{"formula": "orthorhombic SSm2Te2", "sg": "Cmcm", "xc": "r2SCAN+rVV10", "cell volume (20 atoms) [Å³]": 594.0, "volume per atom [Å³]": 29.70}